First-principles data

* Ca2Zn5Al3 (space group P-4m2): DFT-r2SCAN unit cell volume 192.8 Å³, number of atoms in the cell 10, volume per atom 19.28 Å³
* monoclinic HfO2: MACE-MPA-0 (machine-learned potential) unit cell volume 141.0 Å³, number of atoms in the cell 12
* Pd2Ni2GeTi (space group P4mm): PET-OMat-S (machine-learned potential) unit cell volume 85.28 Å³, number of atoms in the cell 6
* C2H6Cl2SO (space group P2_1): r2SCAN+D3(BJ) unit cell volume (Z = 2) 304.7 Å³
* InAl2AsBi2 (space group Cm): r2SCAN+D4 unit cell volume (Z = 2) 363.0 Å³
* IrNiRhAl4 (space group Amm2): DFT-HSE06 unit cell volume 198.6 Å³, number of atoms in the cell 14, volume per atom 14.19 Å³
* Li8SnO6 (space group R-3): DFT-PBEsol unit cell volume (hexagonal axes, Z = 3) 393.9 Å³
* Cu2AsSe2S (space group Cmc2_1): PET-OMat-S (machine-learned potential) unit cell volume 541.2 Å³, number of atoms in the cell 24
* CuGaO2 (space group I-42d): PET-OMat-S (machine-learned potential) unit cell volume (Z = 4) 195.2 Å³
* Pb3Sn2S3Se2 (space group R3m): DFT-r2SCAN unit cell volume (hexagonal axes, 30 atoms) 806.9 Å³
* CuSnO3 (space group C2/m): DFT-PBE unit cell volume (20 atoms) 266.6 Å³
* MoRu3Si2 (space group P4/mmm): r2SCAN-L unit cell volume (6 atoms) 79.60 Å³, volume per atom 13.27 Å³
* YNiAl2 (space group P4/mmm): DFT-r2SCAN unit cell volume 70.71 Å³, number of atoms in the cell 4
* YSi3 (space group Cmcm): r2SCAN+rVV10 unit cell volume (Z = 4) 302.4 Å³
* CaPd2SiAs (space group I4mm): PET-OMat-S (machine-learned potential) unit cell volume 184.1 Å³, number of formula units Z 2, volume per atom 18.41 Å³
* vacancy-ordered double perovskite Rb2SnBr6 (space group Fm-3m): AM05 unit cell volume (36 atoms) 1304 Å³
* ZrSnS2Se2 (space group Pm): PET-OMAD-S+D3(BJ) (machine-learned potential) unit cell volume 133.6 Å³, number of atoms in the cell 6, volume per atom 22.26 Å³
* Zr5NbB3C2 (space group C2/m): MACE-MPA-0 (machine-learned potential) unit cell volume 325.4 Å³, number of formula units Z 2
* MoNbAl2 (space group P4/mmm): DFT-PBEsol unit cell volume 62.72 Å³, number of atoms in the cell 4
* BaCo2Ge2 (space group I4/mmm): DFT-PBEsol unit cell volume (10 atoms) 188.1 Å³
* MgZnO2 (space group P-4m2): PBE+D3 unit cell volume 48.33 Å³, number of formula units Z 1, volume per atom 12.08 Å³
* IrOTe (space group P3m1): r2SCAN+rVV10 unit cell volume 50.63 Å³, number of formula units Z 1, volume per atom 16.88 Å³
* Ho14Ni3Ga3 (space group P4_2/nmc): DFT-r2SCAN unit cell volume 1979 Å³, number of formula units Z 4
* Hf3Nb2C5 (space group I4/mmm): DFT-PBE unit cell volume 239.8 Å³, number of formula units Z 2, volume per atom 11.99 Å³